[SevenNet-0+D3(BJ) (machine-learned potential)] stibnite Sb2S3 [Pnma]: volume of the conventional unit cell = 454.9 Å³, number of formula units Z = 4
[optB86b-vdW] cubic YB12 [Fm-3m]: volume of the conventional unit cell = 420.4 Å³, number of atoms in the cell = 52
[r2SCAN+D3(BJ)] trigonal AlB5N5P [P3m1]: volume of the conventional unit cell (12 atoms) = 110.0 Å³
[PW91] Ta2NbWSe8 [P2/m]: volume of the conventional unit cell (12 atoms) = 265.3 Å³
[r2SCAN] TaVSi2As2 [P4mm]: volume of the conventional unit cell (6 atoms) = 91.07 Å³
[MEAM (force field)] CsCl-type CuPd: volume of the conventional unit cell (2 atoms) = 25.41 Å³, volume per atom = 12.70 Å³
[LDA] monoclinic ScYB2N4 [Cm]: volume of the conventional unit cell (16 atoms) = 184.7 Å³
[PET-MAD-S 1.6 (machine-learned potential)] Nb3W [Fm-3m]: volume of the conventional unit cell (Z = 4) = 280.9 Å³, volume per atom = 17.56 Å³
[N12-SX] trigonal Mg3Cd3S4Se2 [P3m1]: volume of the conventional unit cell = 301.3 Å³, number of formula units Z = 1
[r2SCANh] monoclinic In6S7 [P21/m]: volume of the conventional unit cell = 606.6 Å³, number of atoms in the cell = 26
[PBE+D3] CsPbClBr2 [P4/mmm]: volume of the conventional unit cell = 201.5 Å³, number of atoms in the cell = 5
[PET-OMAD-S (machine-learned potential)] hexagonal Pb3La5 [P63/mcm] (remark: doubtful: it relaxed to a cell whose proportions differ from the given one's by over 8%): volume of the conventional unit cell = 531.4 Å³, number of atoms in the cell = 16
[r2SCAN] orthorhombic Sn7Hg2Au4Pt2Co6Nb7 [Amm2]: volume of the conventional unit cell (Z = 2) = 996.8 Å³
[r2SCAN] tetragonal CoYSi [P4/nmm]: volume of the conventional unit cell = 105.2 Å³, number of formula units Z = 2
[PBEsol] monoclinic RuTiZr2N4 [P21/m]: volume of the conventional unit cell (Z = 2) = 168.5 Å³, volume per atom = 10.53 Å³
[HSE06] CrMo2C2 [R-3m]: volume of the conventional unit cell (hexagonal axes) = 164.7 Å³, number of formula units Z = 3, volume per atom = 10.98 Å³
[r2SCAN+rVV10] orthorhombic HgRb2F4 [Cmce]: volume of the conventional unit cell = 560.0 Å³, number of formula units Z = 4
[BEEF-vdW] orthorhombic Pb4SrSe2S3 [Immm]: volume of the conventional unit cell = 584.3 Å³, number of atoms in the cell = 20, volume per atom = 29.22 Å³
[r2SCAN] trigonal Al3Ga2ScN6 [P3m1]: volume of the conventional unit cell (12 atoms) = 136.5 Å³, volume per atom = 11.37 Å³
[PBE+D3(BJ)] GeS2 [P42/nmc]: volume of the conventional unit cell (6 atoms) = 131.3 Å³
[r2SCAN] cubic HfYBa2O6 [Fm-3m]: volume of the conventional unit cell = 635.6 Å³, number of formula units Z = 4, volume per atom = 15.89 Å³
[r2SCAN] monoclinic RbSeO2F [P21/m]: volume of the conventional unit cell = 202.4 Å³, number of atoms in the cell = 10
[r2SCAN] cubic AuZrLi2 [F-43m]: volume of the conventional unit cell = 272.0 Å³, number of formula units Z = 4
[r2SCAN+SOC] tetragonal Y2NBi [P4/nmm]: volume of the conventional unit cell (8 atoms) = 187.0 Å³, volume per atom = 23.37 Å³
[HISS] OsGa [Pm-3m]: volume of the conventional unit cell (2 atoms) = 27.01 Å³, volume per atom = 13.51 Å³
[MACE-MPA-0 (machine-learned potential)] trigonal Hf2GeO6 [P-3m1]: volume of the conventional unit cell (9 atoms) = 93.31 Å³
[r2SCAN] Sc4CS4 [C2/m]: volume of the conventional unit cell (18 atoms) = 330.5 Å³
[PBEsol] rhombohedral Mn3TeO6 [R3]: volume of the conventional unit cell (hexagonal axes) = 340.8 Å³, number of atoms in the cell = 30
[HSE06+D3(BJ)] monoclinic C12H6S6 [C2/c]: volume of the conventional unit cell (Z = 4) = 1300 Å³
[SevenNet-0 (machine-learned potential)] tetragonal AlGaSb2 [P-4m2]: volume of the conventional unit cell = 120.8 Å³, number of formula units Z = 1
[r2SCAN] orthorhombic Fe2LuSiC [Cmcm]: volume of the conventional unit cell = 259.8 Å³, number of atoms in the cell = 20
[PBEsol] orthorhombic Ta3CB2 [Amm2]: volume of the conventional unit cell (Z = 4) = 284.3 Å³